| Compound | Symmetry | System | Theory | Remark | Surface energy [J m-2] |
|---|---|---|---|---|---|
| YCa₄Sb₃ (0001) surface | P3̄1m | - | DFT-r2SCAN | - | 0.52 |
| CdMg₄Ca₇O₁₂ (213̄1) surface | P3m1 | - | DFT-r2SCAN | - | 1.11 |
| V2Pt3 | I4/mmm | (110) surface, 3.8 Å film | DFT-PBEsol | - | 2.73 |
| ScHfIrCu | F-43m | (110) surface, 6.8 Å film | SevenNet-0 (machine-learned potential) | - | 1.20 |
| GaZn₃Mg₁₂Se₁₆ (112̄0) surface | R3m | - | DFT-r2SCAN | - | 0.48 |
| Ge₅Si₃C₂ (100) surface | Imm2 | 5.4 Å thick film | DFT (LDA) | doubtful: the cells may differ in a second way, such as a distortion that only some of them made, so their differences needn't come from the stated change | 1.27 |
| lithium hexafluoroplumbate(IV) (Li₂PbF₆) | P3̄1m | (202̄1) facet | DFT-r2SCAN | - | 0.46 |
| Al₆Co (101) surface | Cmcm | non-spin-polarized | DFT-r2SCAN | - | 0.98 |